{"formula": "HfTi₂Pd₄Sb₄", "sg": "I4̄2m, tetragonal", "xc": "r2SCAN meta-GGA", "convex hull distance ΔE_hull [meV atom⁻¹]": 5, "cohesive energy of the solid [eV/atom]": 4.53, "theoretical density [g/cm³]": 8.27, "SOC-corrected formation energy [eV/atom]": -0.680}